DFT results

According to RPBE, the Nb₅Mo₅Si₆(111) surface [Cm] (slab: large) has a CO adsorption energy (RPBE) of -2.241 eV.

According to DFT (r2SCAN), La₃YAl₈ [R3m] has a free-carrier plasma energy without interband screening of 3.03 eV, a smallest principal Drude plasma energy ħω_p of 2.93 eV, a position of the lowest plasmon resonance of 13.32 eV, a plasmonic quality factor −ε1/ε2 at 633 nm of 0.08, a solar absorptance of an opaque sample of 37 % and a visible light transmittance of a 10 nm film of 17 %.

At the r2SCAN with spin–orbit coupling level, AgAs₂ [P2₁/c] (remark: The undoped crystal's own electrons and holes change the coefficient by 10 μV/K or more up to 10¹⁸ per cm³ at 600 K and up to 10¹⁹ at 900 K, and the second set's often at heavier doping and lower temperature too. Those values, of which some even have their sign reversed, hang on the gap, and on giving electrons and holes the same relaxation time. r2SCAN usually makes a gap too narrow. HSE06 gives these bands a gap of 0.95 eV) shows an intrinsic conductivity per unit relaxation time (σ/τ) along the best-conducting principal axis at T = 300 K of 5.3e-05 ×10¹⁸ per Ω m s, an intrinsic conductivity per unit relaxation time (σ/τ) along the best-conducting principal axis at T = 600 K of 0.045 ×10¹⁸ per Ω m s, an intrinsic conductivity per unit relaxation time (σ/τ) along the best-conducting principal axis at T = 900 K of 0.64 ×10¹⁸ per Ω m s, a relaxation-time-normalized conductivity at 300 K (undoped, second-highest principal value) of 3.6e-05 ×10¹⁸ per Ω m s, a relaxation-time-normalized conductivity at 600 K (undoped, second-highest principal value) of 0.029 ×10¹⁸ per Ω m s and a relaxation-time-normalized conductivity at 900 K (undoped, second-highest principal value) of 0.38 ×10¹⁸ per Ω m s.

According to DFT (r2SCAN), the Co₃Ni(101̄0) surface [P6₃/mmc] (slab thickness = 8.5 Å) has a density of states within about 0.2 eV of the Fermi energy of 0.680 states/eV per atom, a spin polarization near the Fermi level of -68.65 % and a highest spin moment of any atom of 1.985 Bohr magnetons.

At the r2SCAN with HSE06 band edges level, Nb on W's site in Ca3WO6 [R-3] (site 3b at 0 0 0.5) shows a zero-phonon line for electron capture in charge state 0 of 3.39 eV, a relaxation energy E_rel (electron capture, initial charge 0) of 1.35 eV, a mean phonon energy ħω for electron capture at q = 0 of 54 meV, a lower bound to the Huang-Rhys S factor for electron capture at a centre in charge state 0 of 25.1, a classical energy barrier to non-radiative electron capture by the defect in charge state 0 of 0.78 eV and an emission peak energy for radiative electron capture in charge state 0 of 2.04 eV.

As measured, unstrained Ir (Fm-3m) has a = 3.839 Å (293 K). As measured, unstrained Ir (fcc, Fm-3m) has a density of 22420 kg/m³ (290 K). At the DFT (r2SCAN) level, fcc Ir [Fm3̄m] ((111) in-plane biaxial strain of +1.6%) shows a unit-cell edge length a of 3.875 Å, a density of 21.94 g cm⁻³, a mean NN distance of 2.718 Å, a distance from iridium to the closest atom in its first coordination shell of 2.718 Å, a maximum first-shell bond length around iridium of 2.762 Å and a relative change in the (111) interplanar spacing of -0.865 %.

At the hybrid DFT (HSE06) level, Cu on Zn's site in 4H-ZnS [P63mc] (site 2b at 1/3 2/3 0.25) shows a spectral width of the emission at T = 300 K (e⁻ capture, initial q = 0) of 0.29 eV.

At the r2SCAN+U shifted to the HSE06 gap level, TiV2O6 [C2/m] shows a calculated offset of the absorption onset above the band gap of 0.04 eV, a direct absorption edge (α = 10 μm⁻¹) of 2.33 eV, a coefficient of direct absorption for 589 nm light of 0.00 per μm and a limiting efficiency of a 0.5-micrometre-thick solar cell based on the direct absorption spectrum of 16.7 %.